formula	symmetry	system	method	remark	result
HgO₂	Pa3̄	at 5 GPa	MACE-MPA-0 (machine-learned potential)	-	lowest q = 0 optical phonon frequency ν_opt (minus sign if imaginary) 32.18 cm-1
Mo3Cr	Immm	-	DFT-PBEsol	-	lowest q = 0 optical phonon frequency ν_opt (minus sign if imaginary) 143.7 cm-1
chalcopyrite CuBS₂	-	-	DFT-PBEsol	-	lowest q = 0 optical phonon frequency ν_opt (minus sign if imaginary) 103.2 cm-1; mean electronic dielectric constant ε∞ 8.666; isotropically averaged refractive index n(λ → ∞) 2.944
TiAs	P4/nmm	-	HISS	-	lowest q = 0 optical phonon frequency ν_opt (minus sign if imaginary) 81.79 cm-1
InAlRaTe₄	I222	-2.4% axial strain in the [100] direction	DFT-HSE06	-	lowest q = 0 optical phonon frequency ν_opt (minus sign if imaginary) 23.22 cm-1
Ti3InN	Pm-3m	-1% biaxial strain in the (001) plane	DFT-PBEsol	-	lowest q = 0 optical phonon frequency ν_opt (minus sign if imaginary) 168.0 cm-1
GaCl	Cmcm	+0.8% axial strain in the [001] direction	r2SCAN+D3(BJ)	doubtful: it relaxed to a cell whose proportions differ from the given one's by over 8%	lowest q = 0 optical phonon frequency ν_opt (minus sign if imaginary) 61.02 cm-1
rutile SnO₂	-	sheared by +3.6% between the [001] and [110] axes	DFT-PBEsol	-	lowest q = 0 optical phonon frequency ν_opt (minus sign if imaginary) 103.4 cm-1
Cu₆WTi₂	P6/mmm	-	PET-MAD-S 1.6 (machine-learned potential)	-	lowest q = 0 optical phonon frequency ν_opt (minus sign if imaginary) 46.28 cm-1
MoW₄	Fmmm	+1.6% axial strain in the [010] direction	PET-OMAD-S (machine-learned potential)	-	lowest q = 0 optical phonon frequency ν_opt (minus sign if imaginary) 72.94 cm-1
CoMn₂Ge	F4̄3m	-3% isotropic strain within the (001) plane	DFT-r2SCAN	doubtful: two programs disagree under PBEsol	lowest q = 0 optical phonon frequency ν_opt (minus sign if imaginary) 157.1 cm-1
TiGe₂O₆	P3̄1m	-	SevenNet-0 (machine-learned potential)	-	lowest q = 0 optical phonon frequency ν_opt (minus sign if imaginary) 148.0 cm-1
CaBa₄Te₅	I4/mmm	lattice parameters set to Sr₄CaTe₅ values	DFT-HSE06	-	lowest q = 0 optical phonon frequency ν_opt (minus sign if imaginary) 23.94 cm-1
Sn₇Ge₃PbSi	P3m1	at 1.5 GPa	DFT-PBEsol	-	lowest q = 0 optical phonon frequency ν_opt (minus sign if imaginary) 22.87 cm-1
Be2Cd3STe4	Imm2	at 6 GPa	DFT-r2SCAN	-	lowest q = 0 optical phonon frequency ν_opt (minus sign if imaginary) 16.38 cm-1; mean electronic dielectric constant ε∞ 7.333; isotropically averaged refractive index n(λ → ∞) 2.708
Cu₅MnP	P4/mmm	-	MACE-MPA-0 (machine-learned potential)	-	lowest q = 0 optical phonon frequency ν_opt (minus sign if imaginary) 108.7 cm-1
Bi₁₀SrBa	C2/m	sheared by +6.75% between the [010] and [100] axes	DFT-PBEsol	-	lowest q = 0 optical phonon frequency ν_opt (minus sign if imaginary) 17.78 cm-1
TaTiK₂O₆	Fm3̄m	-	DFT-HSE06	-	lowest q = 0 optical phonon frequency ν_opt (minus sign if imaginary) -46.96 cm-1
2H-Ag	-	-1% isotropic strain within the (112̄0) plane	EAM (force field)	-	lowest q = 0 optical phonon frequency ν_opt (minus sign if imaginary) 79.58 cm-1
SnCaS₃	Pnma	-	DFT-PBEsol	-	lowest q = 0 optical phonon frequency ν_opt (minus sign if imaginary) -54.89 cm-1
AuBe5-type Ni₅Zr	-	-	EAM (force field)	-	lowest q = 0 optical phonon frequency ν_opt (minus sign if imaginary) 75.10 cm-1
Fe₁₄MnSi	Cmmm	-	PET-OMat-S (machine-learned potential)	-	lowest q = 0 optical phonon frequency ν_opt (minus sign if imaginary) 103.8 cm-1
SnIn₂GeS₄	P2/m	-	DFT-PBEsol	-	lowest q = 0 optical phonon frequency ν_opt (minus sign if imaginary) 61.65 cm-1
zinc-blende SiGe	F4̄3m	sheared by +3.6% between the [001] and [110] axes	DFT-r2SCAN	-	lowest q = 0 optical phonon frequency ν_opt (minus sign if imaginary) 408.2 cm-1; mean κ_lat (T = 300 K) 120.3 W/(m·K); direction-averaged lattice contribution to the thermal conductivity at 300 K with every element isotopically pure 181.0 W/(m·K)